DFT results

formula; space group; method; atomization energy per atom with SOC [eV/atom]
rhombohedral Ti3Ir3Al2; R3m; DFT-r2SCAN; 5.99